First-principles data

Task: estimate the LC-ωPBE result for KZn2AlO4 (No. 121).
Answer: conventional cell volume 197.8 Å³ and number of formula units Z 2

Task: estimate the r²SCAN result for K4HfO4 (No. 2).
Answer: conventional cell volume 364.5 Å³, number of atoms in the cell 18 and volume per atom 20.25 Å³

Task: estimate the LDA result for CaSnTe2 (R-3m).
Answer: conventional cell volume (hexagonal axes) 369.9 Å³ and number of formula units Z 3

Task: estimate the BLYP result for MgNiC2O6 (No. 148).
Answer: conventional cell volume (hexagonal axes, Z = 3) 291.3 Å³